DFT results

Mg7Fe4O8(OH)10 [P-3m1] by r2SCAN+rVV10 -> V/N 9.0 Å³ per atom
cubic Laves phase lanthanum dialuminide [Fd-3m], under an applied pressure of 3 GPa by PBEsol -> V/N 21.0 Å³ per atom
Na₆BiTeF [I4mm] by r2SCAN -> V/N 24.1 Å³ per atom
CdBrCl [Pnma] by r2SCAN+D4 -> V/N 26.7 Å³ per atom